- a-ZnSnO₃, Fᵢ, arithmetic mean over sites: HSE06 (remark: this method failed its lab check; a learned potential made the glass; the carrier often lies away from the defect) acceptor level (0/−1) above Ev 1.06 eV, acceptor level (0/−1) below Ec 1.45 eV